DFT results

When PdSiF6 (space group R-3, No. 148) (temp. 300 K) is calculated with r2SCAN, the phonon frequency below which 50% of the heat is carried is 44 cm⁻¹ and the phonon frequency below which 90% of the heat is carried is 96 cm⁻¹. We ran r2SCAN with HSE06 band edges on an As-on-Se antisite in CuGa2AsSe2 (space group I-4m2, No. 119) (remark: further charges may be stable) and found that its charge-state transition level (-1/0) referenced to the VBM is 0.47 eV and its charge-state transition level (-1/0) under the CBM is 0.42 eV. When Sr2LaMoO6 (space group P2_1/c, No. 14) is calculated with HSE06, the calculated E_g is 1.56 eV. When C10H13N3O3 (space group P2_1, No. 4) is calculated with r2SCAN+rVV10, the effective mass of holes at 24° to the a-axis is 3.1 m0, the [101] hole mass is 11 m0 and the hole effective mass along the b axis is 22 m0.